Calculated properties

Task: estimate the r²SCAN result for palladium boride (Pd$_{8}$B) (space group Pmmm).
Answer: volume of the conventional unit cell 128.2 Å³ and number of formula units Z 1